Q: What does r2SCAN+SOC give for B11 TiAu (space group P4/nmm)?
A: The cell volume V (Z = 2) is 66.96 Å³.

Q: What does HSE give for Cu2NiGeO4 (space group C2/m)?
A: The volume of the conventional unit cell (16 atoms) is 174.2 Å³.